Computed values

Y4Se2S (R-3m) by r2SCAN+rVV10 → magnetisation 0.080 T, spin polarisation at Fermi level -32 %
CaCuPu₂O₈ (Cmmm) by DFT (r2SCAN) → magnetisation 0.22 T
Ca₃MgNp₂N₆ (C2/m) by DFT (r2SCAN) → magnetisation 0.27 T
Hg₂CrTa₂Se₆ (C2/m) by r2SCAN+rVV10 → magnetisation 0.083 T, spin polarisation at Fermi level -98 %
CsPdPaSe3 (P21/m) by r2SCAN+rVV10 → magnetisation 0.005 T, spin polarisation at Fermi level 72 %
Y₁₂Ni₆Pd (Im3̄) by DFT (r2SCAN) → magnetisation 0.095 T, spin polarisation at Fermi level -3 %
BaEu6H2Si3B6O26 (P6mm) by DFT (r2SCAN) → magnetisation 0.88 T
LiCaVF₆ (P312) by r2SCAN+U → magnetisation 0.21 T
CoMn₂FeN₄ (I4̄) by DFT (r2SCAN) → magnetisation 0.14 T, spin polarisation at Fermi level -100 %
La₃MnN₅ (I4/mcm) by DFT (r2SCAN) → magnetisation 0.088 T, spin polarisation at Fermi level 100 %
TlCuIO6 (P312) by DFT (r2SCAN) → magnetisation 0.12 T, spin polarisation at Fermi level -86 %
Co₂Ni₂Rh (C2/m) by DFT (r2SCAN) → magnetisation 1.28 T, spin polarisation at Fermi level -61 %